DFT results

Formula & Symmetry & Method & CBM effective mass [mₑ] \\
\hline
K2IBr3 & C2/m & r2SCAN meta-GGA & 1.01 \\